Compound; Space group; Functional; Result
Y4IrCl5; No. 12; r2SCAN+rVV10; "plasma energy ħω_p 1.37 eV; Fermi-surface rms average of vF 2.35 ×10⁵ m/s; product of resistivity and mean free path 71.5 ×10⁻¹⁶ Ω m²; minimum unscreened plasma frequency 0.65 eV; largest principal value of ωp 2.08 eV; ρλ product along the best axis 36.6 ×10⁻¹⁶ Ω m²"
Dy2CuGe6; No. 38; r²SCAN; "plasma energy ħω_p 3.93 eV; Fermi-surface rms average of vF 7.34 ×10⁵ m/s; product of resistivity and mean free path 25.4 ×10⁻¹⁶ Ω m²; minimum unscreened plasma frequency 2.92 eV; largest principal value of ωp 4.45 eV; ρλ product along the best axis 21.5 ×10⁻¹⁶ Ω m²"
YRuRhGe2; No. 119; r²SCAN; "plasma energy ħω_p 4.75 eV; Fermi-surface rms average of vF 6.62 ×10⁵ m/s; product of resistivity and mean free path 14.8 ×10⁻¹⁶ Ω m²; minimum unscreened plasma frequency 3.99 eV; largest principal value of ωp 5.99 eV; ρλ product along the best axis 9.43 ×10⁻¹⁶ Ω m²"
CaPt4Bi; No. 216; r²SCAN; "plasma energy ħω_p 3.10 eV; Fermi-surface rms average of vF 2.80 ×10⁵ m/s; product of resistivity and mean free path 16.9 ×10⁻¹⁶ Ω m²"
Mg2In9Bi; P4/mmm; r²SCAN; "plasma energy ħω_p 6.92 eV; Fermi-surface rms average of vF 10.4 ×10⁵ m/s; product of resistivity and mean free path 11.4 ×10⁻¹⁶ Ω m²; minimum unscreened plasma frequency 6.18 eV; largest principal value of ωp 7.26 eV; ρλ product along the best axis 10.5 ×10⁻¹⁶ Ω m²"
La3CoSn; P-1; r²SCAN; "plasma energy ħω_p 2.09 eV; Fermi-surface rms average of vF 2.44 ×10⁵ m/s; product of resistivity and mean free path 29.7 ×10⁻¹⁶ Ω m²; minimum unscreened plasma frequency 1.76 eV; largest principal value of ωp 2.36 eV; ρλ product along the best axis 23.7 ×10⁻¹⁶ Ω m²"
TiH2Se2; No. 12; r2SCAN+rVV10; "plasma energy ħω_p 1.42 eV; Fermi-surface rms average of vF 3.12 ×10⁵ m/s; product of resistivity and mean free path 97.6 ×10⁻¹⁶ Ω m²; minimum unscreened plasma frequency 0.08 eV; largest principal value of ωp 1.75 eV; ρλ product along the best axis 64.1 ×10⁻¹⁶ Ω m²"
Ca3Mg2Pt3In; No. 38; r²SCAN; "plasma energy ħω_p 4.24 eV; Fermi-surface rms average of vF 6.24 ×10⁵ m/s; product of resistivity and mean free path 18.5 ×10⁻¹⁶ Ω m²; minimum unscreened plasma frequency 3.72 eV; largest principal value of ωp 4.50 eV; ρλ product along the best axis 17.4 ×10⁻¹⁶ Ω m²"